1. Ba2CdS2F2 (P-4m2): r2SCAN + spin-orbit coupling r2SCAN Eg w/ SOC 2.75 eV
2. orthorhombic YCo₂Zn₁₀ (#69): DFT (r2SCAN) average Bader charge of Y 1.67 e, average Bader charge of Co -0.26 e, average Bader charge of Zn -0.11 e